Crystal  Space group  Theory  Result
Hf2ZrPb  Cmcm, #63  DFT (r2SCAN)  volume of the conventional unit cell 374.2 Å³; number of formula units Z 4; volume per atom 23.39 Å³
Ti2MnIr2PdAl2  P-4m2, #115  DFT (r2SCAN)  volume of the conventional unit cell 111.2 Å³; number of formula units Z 1
In5AlP4Sb2  P3m1, #156  DFT (r2SCAN)  volume of the conventional unit cell (12 atoms) 333.0 Å³; volume per atom 27.75 Å³
Lu3InC  Pm-3m  DFT (r2SCAN)  volume of the conventional unit cell (Z = 1) 107.6 Å³; volume per atom 21.51 Å³